magnesium mercury sulfide (MgHg3S4) in C2/m / HSE06 / calculated band gap 1.3 eV
P2N6H10S in P21/c, Br on S's site / HSE06 / (+1/-1) thermodynamic transition level above the valence band edge 2.70 eV / (+1/-1) thermodynamic transition level below the conduction band edge 2.95 eV
radium lanthanum fluoride (RaLaF5) in C2/c / r2SCAN / energy above hull (E_hull) 4 meV atom⁻¹ / E_coh 5.72 eV atom⁻¹ / theoretical density 6.30 g/cm3 / E_form (SOC) -4.315 eV atom⁻¹
Mg4TeSe3 in R3m, p-type conduction / r2SCAN+SOC / max. power factor/τ (T = 300 K) 3.7 ×10¹⁰ W/(m K² s) / max. power factor/τ (T = 600 K) 6.3 ×10¹⁰ W/(m K² s) / max. power factor/τ (T = 900 K) 8.7 ×10¹⁰ W/(m K² s)
Sr2AlSbO6 in Fm-3m / HSE06 / calculated Eg (direct) 4.23 eV
LaZn in Pmma / r2SCAN / width of the hyperbolic region 0.00 eV / absorptive part ε2 of the interband dielectric function averaged from 800 to 2500 nm 35
Sc2Cu2Zn intermetallic in Immm / WC / N(E) within ~0.2 eV of EF 0.839 states/eV per atom
strontium scandium chromium oxide (Sr3ScCrO6) in R-3c, at T = 600 K / r2SCAN+U / percentage ratio of third-order to harmonic forces under classical thermal sampling 18 / percentage of the inverse lifetime of heat-carrying phonons due to four-phonon collisions 11 / percent of lattice heat conduction due to interband phonon tunneling 22
NbCoNiAl intermetallic in F-43m, neutral Nb-site vacancy, 32-atom simulation cell, with respect to the elemental phases / HSE06 (remark: doubtful: it includes the strain energy of another functional's geometry) / E_form 2.5 eV
Ba4Zn2O in I4/mmm / r2SCAN / rigidity modulus 12 GPa / modulus of elasticity in tension 32 GPa
ZrSi2O6 in C2/c, Al atom occupying a Si lattice site, at the defect's most favorable μ limit / r2SCAN with HSE06 band edges (remark: further charges may be stable) / defect formation energy of the +2 charge state for EF at the valence band edge 1.92 eV / defect formation energy of the +1 charge state for EF at the valence band edge 2.46 eV / defect formation energy of the 0 charge state for EF at the valence band edge 1.88 eV / defect formation energy of the -1 charge state for EF at the valence band edge 3.77 eV
rubidium platinum neptunium sulfide (Rb2Pt3NpS6) in Fmmm / r2SCAN+rVV10 / valence-band separation Ev1 − Ev2 within the VBM spin channel 0.00 eV
LaZn2Al2 in I4/mmm / r2SCAN / number of electrons in occupied 5d states per La atom 2.5 / occupied La 5d band center relative to the Fermi level -2.05 eV / number of electrons in occupied 4f states per La atom 0.1 / occupied La 4f band center relative to the Fermi level -1.52 eV / number of electrons in occupied 3d states per Zn atom 9.9 / occupied Zn 3d band center relative to the Fermi level -7.52 eV
scandium niobium oxide (Sc11Nb3O24) in P1, Mg atom occupying a Sc lattice site, at (0.02, 0.8, 0.68), Wyckoff 1a / HSE06 / (+2/+1) thermodynamic transition level above the valence band edge 0.74 eV / (+2/+1) thermodynamic transition level below the conduction band edge 4.06 eV / (+1/-1) thermodynamic transition level above the valence band edge 1.01 eV / (+1/-1) thermodynamic transition level below the conduction band edge 3.79 eV
Sr6PdAg2 intermetallic in P21/c / r2SCAN / number of electrons in occupied 4d states per Pd atom 9.7 / occupied Pd 4d band center relative to the Fermi level -3.11 eV / number of electrons in occupied 4d states per Ag atom 9.9 / occupied Ag 4d band center relative to the Fermi level -4.94 eV
PoBiBr in P3m1 / r2SCAN+D3(BJ) / calculated band gap 1.0 eV